Within DFT (LDA), rhombohedral Ga2PSb (R3m, no. 160) (+1.2% (0001) biaxial strain) is found to have a strain-induced change in total energy of 3.111 meV per atom and an average in-plane stress (tensile positive) of 1.692 GPa.
Within GFN1-xTB (tight binding), rhombohedral Bi2Te3 (R-3m) (+1.6% uniaxial strain along [0001]) is found to have a strain-induced change in total energy of 0.646 meV per atom and a uniaxial stress (tension positive) of 0.438 GPa.
orthorhombic Fe2Pd3Ni3 (Pmmm, no. 47) (-3% (001) biaxial strain) was studied in EAM (force field), where its strain-induced change in total energy equals 11.26 meV per atom and its average in-plane stress (tensile positive) equals -5.162 GPa.
orthorhombic Ag4Co (Ibam, no. 72) (-0.75% uniaxial strain parallel to [100]) was studied in EAM (force field), where its strain-induced change in total energy equals 0.168 meV per atom and its uniaxial stress (tension positive) equals -0.431 GPa.
tetragonal Ba2SnGeO6 (P4/mmm, no. 123) (-1.2% (001) biaxial strain) was studied in rigid-ion Morse (force field), where its strain-induced change in total energy equals 3.136 meV per atom and its average in-plane stress (tensile positive) equals -3.271 GPa.
rhombohedral Sb2Se2Te (R-3m, no. 166) (applied [11-20]–[0001] shear of +3%) was studied in r2SCAN+rVV10, where its strain-induced change in total energy equals 1.777 meV per atom and its τ equals 0.645 GPa.
BaCaS2 (R-3m) (+1.6% biaxial strain in the (0001) plane) was studied in DFT-r2SCAN, where its strain-induced change in total energy equals 3.862 meV per atom and its average in-plane stress (tensile positive) equals 1.364 GPa.
rhombohedral InGaZnO4 (R3m, no. 160) (applied [0001]–[11-20] shear of +1.5%) was studied in PET-OMAD-S (machine-learned potential), where its strain-induced change in total energy equals 0.475 meV per atom and its τ equals 0.882 GPa.
HfFe5 (F-43m) (+1% biaxial strain in the (001) plane) was studied in DFT (LDA), where its strain-induced change in total energy equals 2.116 meV per atom and its average in-plane stress (tensile positive) equals 2.976 GPa.
Within rev-vdW-DF2, orthorhombic Mo3WTe8 (Imm2, no. 44) (uniaxial strain ∥ [100]: -2.4%, transverse dimensions constant) (remark: doubtful: two programs disagree under rev-vdW-DF2) is found to have a strain-induced change in total energy of 6.421 meV per atom.
rhombohedral BaTa2As2O11 (R-3m, no. 166) (applied [1-100]–[11-20] shear of +1.5%) was studied in SevenNet-l3i5 (machine-learned potential), where its strain-induced change in total energy equals 0.572 meV per atom and its τ equals 0.752 GPa.
Within PET-MAD-S 1.6 (machine-learned potential), Si7C (Pmm2) (-1.2% uniaxial strain along [010]) is found to have a strain-induced change in total energy of 1.579 meV per atom and a uniaxial stress (tension positive) of -2.338 GPa.
orthorhombic Mg6Pd2AlGa (Pmm2, no. 25) (+1% uniaxial strain parallel to [010]) was studied in DFT-HSE06 (remark: doubtful), where its strain-induced change in total energy equals 0.447 meV per atom.
Within r2SCAN+D3(BJ), LiSO3F (C2/m) (+1.5% biaxial strain in the (001) plane) is found to have a strain-induced change in total energy of 0.951 meV per atom and an average in-plane stress (tensile positive) of 0.814 GPa.
Within SevenNet-l3i5 (machine-learned potential), tetragonal CaCuFeGe2 (I-4m2, no. 119) ((001) biaxial strain, ε_∥ = +2.4%, ε_⊥ = 0) (remark: not the ground state) is found to have a strain-induced change in total energy of 9.096 meV per atom and an average in-plane stress (tensile positive) of 3.322 GPa.
rhombohedral SnZnS2 (R3m, no. 160) (-0.75% (0001) biaxial strain) was studied in rev-vdW-DF2, where its strain-induced change in total energy equals 0.965 meV per atom and its average in-plane stress (tensile positive) equals -0.824 GPa.
monoclinic CuHg2GaTe3S (Cm, no. 8) (+2.4% (001) biaxial strain) was studied in PET-OMAD-S+D3(BJ) (machine-learned potential), where its strain-induced change in total energy equals 4.060 meV per atom and its average in-plane stress (tensile positive) equals 0.971 GPa.
tetragonal ZnGeN2 (I-42d, no. 122) (+0.5% (001) biaxial strain) was studied in N12, where its strain-induced change in total energy equals 0.369 meV per atom and its average in-plane stress (tensile positive) equals 1.154 GPa.
Within DFT-PBEsol, SnPb3STeSe2 (Pmm2) (+2% uniaxial strain along [100], other dimensions held) is found to have a strain-induced change in total energy of 3.076 meV per atom and a uniaxial stress (tension positive) of 1.680 GPa.
Within DFT-PBEsol, BaLa2SnO6 (R3) (-3% uniaxial strain along [0001]) is found to have a strain-induced change in total energy of 3.077 meV per atom and a uniaxial stress (tension positive) of -1.958 GPa.
Within DFT-r2SCAN, rock salt AlN ((001) biaxial strain, ε_∥ = +2.4%, ε_⊥ = 0) is found to have a strain-induced change in total energy of 17.34 meV per atom and an average in-plane stress (tensile positive) of 13.54 GPa.
Within SevenNet-0+D3(BJ) (machine-learned potential), hexagonal Ga4Se3S (P63mc, no. 186) ((0001) biaxial strain, ε_∥ = +2.4%, ε_⊥ = 0) is found to have a strain-induced change in total energy of 8.314 meV per atom and an average in-plane stress (tensile positive) of 2.240 GPa.
RbLiGeF6 (P312) (+2.4% shear strain between [0001] and [1-100]) was studied in PET-MAD-S 1.6 (machine-learned potential), where its strain-induced change in total energy equals 0.451 meV per atom and its τ equals 0.391 GPa.
Within DFT (LDA), beta-PbO2 ((100) biaxial strain, ε_∥ = +2.4%, ε_⊥ = 0) is found to have a strain-induced change in total energy of 16.51 meV per atom and an average in-plane stress (tensile positive) of 7.555 GPa.
cubic MoNi7 (Fm-3m, no. 225) (-3% (001) biaxial strain) was studied in EAM (force field), where its strain-induced change in total energy equals 11.72 meV per atom and its average in-plane stress (tensile positive) equals -6.026 GPa.
tetragonal CaMg2H6 (P4/mmm, no. 123) ((110) biaxial strain, ε_∥ = +2.4%, ε_⊥ = 0) was studied in DFT-r2SCAN, where its strain-induced change in total energy equals 4.893 meV per atom and its average in-plane stress (tensile positive) equals 2.650 GPa.
orthorhombic Ga3AlPAs3 (Pmm2, no. 25) (+0.75% uniaxial strain parallel to [010]) was studied in DFT-PBEsol, where its strain-induced change in total energy equals 0.444 meV per atom and its uniaxial stress (tension positive) equals 0.857 GPa.
Within PET-OMat-S (machine-learned potential), tetragonal MoMnAs (P4/nmm, no. 129) (-1.5% uniaxial strain parallel to [100]) is found to have a strain-induced change in total energy of 0.392 meV per atom and a uniaxial stress (tension positive) of -0.552 GPa.
monoclinic InAl3P2SbAs (Cm, no. 8) (-2% (100) biaxial strain) was studied in PET-MAD-S 1.6+D3(BJ) (machine-learned potential), where its strain-induced change in total energy equals 9.060 meV per atom and its average in-plane stress (tensile positive) equals -3.088 GPa.
4H-SnS2 (P63mc, no. 186) (applied [0001]–[1-100] shear of +5.4%) was studied in rVV10, where its strain-induced change in total energy equals 2.009 meV per atom and its τ equals 0.458 GPa.
Within DFT-HSE06, orthorhombic Cu2HgGeS2Te2 (Fmm2, no. 42) (+0.8% (010) biaxial strain) is found to have a strain-induced change in total energy of 1.010 meV per atom and an average in-plane stress (tensile positive) of 0.822 GPa.
Within PET-OMat-S (machine-learned potential), VSb2 (I4/mcm) (-1% biaxial strain in the (110) plane) is found to have a strain-induced change in total energy of 2.354 meV per atom and an average in-plane stress (tensile positive) of -1.895 GPa.